La5Pb3 (space group P63/mcm)
functional: r2SCAN+rVV10
compression modulus: 48 GPa

Sr(111) on a C-terminated Ti3AlC(001) substrate
functional: r2SCAN+rVV10
work of separation: 1.71 J/m^2
metal–substrate work of adhesion Wa (not exceeding 2σ_metal): 0.859 J/m^2
contact angle (CA): 0 deg
interfacial distance: 2.46 Å

FeNdSi (space group P4/nmm, tetragonal)
functional: DFT (r2SCAN)
elastic constant C11: 142 GPa
elastic constant C12: 38.2 GPa
elastic constant C13: 61.6 GPa
elastic constant C33: 102 GPa
elastic constant C44: 33.4 GPa
elastic constant C66: 67.5 GPa

C16H14O4 (space group Cc, monoclinic)
functional: r2SCAN+rVV10
number of electrons in occupied 2p states per C atom: 2.7
mean energy of the filled carbon 2p states measured from the valence band edge: -4.92 eV
number of electrons in occupied 1s states per H atom: 0.7
mean energy of the filled hydrogen 1s states measured from the valence band edge: -5.69 eV
number of electrons in occupied 2p states per O atom: 4.5
mean energy of the filled oxygen 2p states measured from the valence band edge: -3.82 eV

Sr3Ga4O9 (space group P-1), Li on Sr's site, site 2i at 0.06 0.05 0.19
functional: hybrid DFT (HSE06)
emission FWHM at room temperature for electron capture in charge state 0: 0.69 eV

Pt5Mg6 (space group Cmmm, orthorhombic)
functional: DFT (r2SCAN)
Pt 5d partial density of states at the Fermi level per eV per Pt atom: 0.19

Ag2CuMg4 (space group R-3m, rhombohedral)
functional: DFT (r2SCAN)
real relative permittivity (n² − k²) at 633 nm: -13
optical dielectric constant (imaginary part, 633 nm): 11

PbSbO2Br (space group Cmcm, orthorhombic)
functional: DFT (r2SCAN)
number of electrons in occupied 5p states per Sb atom: 1.6
mean energy of the filled antimony 5p states measured from the valence band edge: -3.61 eV
number of electrons in occupied 2p states per O atom: 5.0
mean energy of the filled oxygen 2p states measured from the valence band edge: -3.37 eV
number of electrons in occupied 4p states per Br atom: 5.5
mean energy of the filled bromine 4p states measured from the valence band edge: -1.84 eV

ZnBeSi2P4 (space group I-4, tetragonal), point defect Ni_Zn
functional: r2SCAN with HSE06 band edges
zero-phonon line for hole capture in charge state -1: 1.19 eV
reorganization energy for hole capture by the q = -1 defect: 0.13 eV
average phonon energy ⟨ħω⟩ for hole trapping at a defect of charge -1: 39 meV
lower bound on the Huang–Rhys factor S for hole capture in charge state -1: 3.2
classical activation barrier to radiationless hole capture at a centre of charge -1: 2.27 eV
luminescence peak if a centre of charge -1 captures a hole radiatively: 1.07 eV

SrNaAs (space group P-62m, hexagonal)
functional: r2SCAN+rVV10
rms atomic displacement of sodium per Cartesian direction at 298 K: 0.121 Å
rms atomic displacement of strontium per Cartesian direction at 298 K: 0.105 Å
rms atomic displacement of arsenic per Cartesian direction at 298 K: 0.097 Å

Hg4Te3Se (space group Pm)
functional: r2SCAN+D3(BJ)
ΔEf: -0.16 eV atom⁻¹

Cd3BeO4 (space group Pmn21), electrons
functional: r2SCAN + spin-orbit coupling
remark: The undoped crystal's own electrons and holes change the coefficient by 10 μV/K or more up to 10¹⁸ per cm³ at 900 K, and the second set's often at heavier doping and lower temperature too. Those values hang on the gap, and on giving electrons and holes the same relaxation time. r2SCAN usually makes a gap too narrow. HSE06 gives these bands a gap of 1.84 eV
Seebeck coefficient α for a doping density of 1e+18/cm³ at 900 K: -413 uV/K
Seebeck coefficient α for a doping density of 1e+19/cm³ at 900 K: -246 uV/K
Seebeck coefficient α for a doping density of 1e+20/cm³ at 900 K: -97 uV/K